DFT results

Within r²SCAN+rVV10, C4HCl2NO2 in P21/c, no. 14 is found to have a volume of the unit cell of 556.8 Å³, a number of formula units Z of 4 and a volume per atom of 13.92 Å³.

HZnOF in Pnma, no. 62 was studied in optPBE-vdW, where its volume of the unit cell (16 atoms) equals 158.0 Å³.

Within MACE-MPA-0 (machine-learned potential), Ta3CaSr2O9 in Cmmm, no. 65 is found to have a volume of the unit cell (Z = 2) of 397.9 Å³.

Within r2SCAN, Ga4SiGeTe2 in I-4 is found to have a volume of the unit cell of 418.5 Å³ and a number of atoms in the cell of 16.

Within r2SCAN, Sc4Co2Sn5 in P2/m is found to have a volume of the unit cell of 225.9 Å³, a number of formula units Z of 1 and a volume per atom of 20.54 Å³.

Within r2SCAN, Ni3PtLa4 in Pmm2, no. 25 is found to have a volume of the unit cell of 187.5 Å³ and a number of formula units Z of 1.

ZrCe3O8 in C2/m, no. 12 was studied in r2SCAN, where its volume of the unit cell equals 306.7 Å³ and its number of formula units Z equals 2.

Within r²SCAN+D3(BJ), C10H8ClP3 in P-1, no. 2 is found to have a volume of the unit cell of 570.4 Å³ and a number of atoms in the cell of 44.

Within vdW-DF-cx, Hg3Cd3SSe5 in P3m1, no. 156 is found to have a volume of the unit cell of 348.4 Å³ and a number of formula units Z of 1.

GaY4N5 in C2/m, no. 12 was studied in HISS, where its volume of the unit cell equals 269.8 Å³ and its number of formula units Z equals 2.

Within HSE06, tetragonal spinel lithium zinc niobate is found to have a volume of the unit cell (28 atoms) of 309.7 Å³ and a volume per atom of 11.06 Å³.

strontium aluminum tantalate in R-3m, no. 166 was studied in HSE06, where its volume of the unit cell (hexagonal axes) equals 713.4 Å³ and its number of formula units Z equals 6.

Within r2SCAN, Bi3Cd3La in P63/mmc, no. 194 is found to have a volume of the unit cell (Z = 2) of 475.4 Å³.

Within LDA, Ti5NiBPb2 in Amm2, no. 38 (remark: doubtful) is found to have a volume of the unit cell (18 atoms) of 284.2 Å³ and a volume per atom of 15.79 Å³.

Within r2SCAN, BP3O6N2 in C2, no. 5 is found to have a volume of the unit cell (Z = 2) of 276.2 Å³.

Ge2SnN4 in R3m, no. 160 was studied in PBEsol, where its volume of the unit cell (hexagonal axes) equals 465.0 Å³ and its number of atoms in the cell equals 42.

MgCaS2 in Cmcm, no. 63 was studied in PBEsol, where its volume of the unit cell equals 348.6 Å³, its number of atoms in the cell equals 16 and its volume per atom equals 21.78 Å³.

Within r2SCAN, CsNdO2 in R-3m is found to have a volume of the unit cell (hexagonal axes, 12 atoms) of 240.6 Å³.

Within r²SCAN+rVV10, CdAg2GeTeSe3 in Cm, no. 8 is found to have a volume of the unit cell of 436.3 Å³ and a number of atoms in the cell of 16.

Within r²SCAN-L, GaInHf6N in P3m1, no. 156 is found to have a volume of the unit cell (9 atoms) of 169.9 Å³.

actinium oxyfluoride in F-43m, no. 216 was studied in r2SCAN, where its volume of the unit cell equals 210.8 Å³ and its number of atoms in the cell equals 12.

Within SevenNet-0 (machine-learned potential), NiLaSi in I41md, no. 109 is found to have a volume of the unit cell of 244.4 Å³ and a number of formula units Z of 4.

Within SevenNet-l3i5 (machine-learned potential), CaZn2Bi2 in C2/m is found to have a volume of the unit cell of 284.1 Å³ and a number of formula units Z of 2.

Within r²SCAN+U, K2CoV2O7 in P-421m is found to have a volume of the unit cell of 398.6 Å³ and a number of atoms in the cell of 24.

Within r²SCAN+rVV10, W2Te3 in P-1, no. 2 is found to have a volume of the unit cell (Z = 12) of 2118 Å³.

Within HSE06, Al2InNAs2 in Cm, no. 8 is found to have a volume of the unit cell (12 atoms) of 231.5 Å³.

Within PBEsol, Al2MgSeS3 in Cm, no. 8 is found to have a volume of the unit cell of 311.7 Å³ and a number of atoms in the cell of 14.

W2ZnLa2Ba2O12 in R-3, no. 148 was studied in r2SCAN, where its volume of the unit cell (hexagonal axes) equals 771.8 Å³ and its number of formula units Z equals 3.

Within PBE, silicon carbide in P3m1, no. 156 is found to have a volume of the unit cell (6 atoms) of 64.02 Å³ and a volume per atom of 10.67 Å³.

Sn4PbSeTe4 in I4/mmm, no. 139 was studied in PBEsol, where its volume of the unit cell equals 610.8 Å³ and its number of atoms in the cell equals 20.

Within r2SCAN, RuNa4N3 in Cc, no. 9 is found to have a volume of the unit cell of 510.1 Å³ and a number of atoms in the cell of 32.

Within LDA, GaIn2P3 in P-3m1, no. 164 is found to have a volume of the unit cell (Z = 1) of 113.6 Å³.